Computed values

With PBEsol, we obtain for HgMgS6Si2 in R3, rhombohedral a unit cell volume (hexagonal axes, 30 atoms) of 554.5 Å³.
Calculations on BaPPt in P-6m2, hexagonal with r2SCAN yield a unit cell volume (3 atoms) of 72.72 Å³ and a volume per atom of 24.24 Å³.
With r2SCAN, we obtain for P32PtSi8Sn8Zn15 in P-4, tetragonal a volume of the conventional unit cell (Z = 1) of 1322 Å³ and a volume per atom of 20.66 Å³.
Calculations on ilmenite NaSbO3 in R-3 with PBE yield a unit-cell volume (hexagonal axes, Z = 6) of 408.4 Å³.